First-principles data

Compound; Symmetry; Functional; Result
La6Fe9Al5; I4/mcm; r2SCAN meta-GGA; "volume of the conventional unit cell 1656 Å³; number of formula units Z 4"
dimagnesium titanate; Pnma; HSE06 hybrid DFT; "volume of the conventional unit cell (Z = 4) 313.0 Å³; volume per atom 11.18 Å³"
HfZr2Ni3; P4/mmm; MS0; volume of the conventional unit cell (6 atoms) 95.12 Å³
NaCaCdInBr6; R3; DFT (PBEsol); "volume of the conventional unit cell (hexagonal axes, 30 atoms) 933.0 Å³; volume per atom 31.10 Å³"
In4Sb3As; P3m1; r²SCAN+SOC; "volume of the conventional unit cell 268.0 Å³; number of formula units Z 1"
TiMn2P2; I4/mmm; BLYP; volume of the conventional unit cell (Z = 2) 133.0 Å³
sodium ferrite; I-42d; r²SCAN+U+rVV10; "volume of the conventional unit cell 212.0 Å³; number of formula units Z 4"
Ta6MnRu5; Immm; r2SCAN meta-GGA; "volume of the conventional unit cell 373.0 Å³; number of atoms in the cell 24"
hcp zinc metal; P63/mmc; CHGNet 0.3.0 (machine-learned potential); volume of the conventional unit cell (2 atoms) 30.72 Å³
BiScIrO6; P321; r²SCAN+rVV10; volume of the conventional unit cell (Z = 3) 344.0 Å³
MnFe2Pd4Ni5; Pmm2; SevenNet-l3i5 (machine-learned potential); "volume of the conventional unit cell 152.8 Å³; number of atoms in the cell 12"
Nb2Cr3Ru; R-3m; MS0; volume of the conventional unit cell (hexagonal axes, Z = 3) 251.2 Å³